Simulation summary

Within r²SCAN, Be4Si11H21 [P-1] is found to have a cell volume of 1182 Å³ and a number of atoms in the cell of 72.
Within GGA-PBEsol, MgHf2Ti [P4/mmm] is found to have a cell volume of 81.67 Å³ and a number of formula units Z of 1.
Within r²SCAN+rVV10, CuTcOCl3 [Pmmn] is found to have a cell volume (Z = 2) of 221.0 Å³ and a volume per atom of 18.42 Å³.
V(CN2)F [Cmcm] was studied in r²SCAN+rVV10, where its cell volume (Z = 4) equals 212.6 Å³.
TiMoS4 [Pm] was studied in GFN1-xTB (tight binding) (remark: doubtful: it relaxed to a cell whose proportions differ from the given one's by over 8%), where its cell volume (Z = 1) equals 104.5 Å³ and its volume per atom equals 17.42 Å³.
LaAsSe [C2/m] was studied in r²SCAN+rVV10, where its cell volume equals 617.3 Å³ and its number of atoms in the cell equals 24.
Within r²SCAN, ScPdAgIn [F-43m] is found to have a cell volume (Z = 4) of 291.8 Å³.
RbUO2(NO3)3 [R-3c] was studied in r²SCAN, where its cell volume (hexagonal axes, Z = 6) equals 1450 Å³ and its volume per atom equals 15.10 Å³.
Al4NPAs2 [Pm] was studied in GGA-PBEsol, where its cell volume equals 147.6 Å³ and its number of formula units Z equals 1.
Within HSE, ZnSnPAs [R3m] is found to have a cell volume (hexagonal axes, 12 atoms) of 290.4 Å³.
Within GGA-PBEsol, BaSrRh2Co2Sn4 [Imma] is found to have a cell volume (40 atoms) of 845.2 Å³.
KCaH3 [Pnma] was studied in r²SCAN+rVV10, where its cell volume (Z = 4) equals 346.0 Å³ and its volume per atom equals 17.30 Å³.